{"formula": "VCaO2", "sg": "R-3m, rhombohedral", "xc": "DFT-HSE06", "B (HSE06) [GPa]": 147, "HSE06 shear modulus G [GPa]": 97, "Young's modulus calculated with HSE06 [GPa]": 238}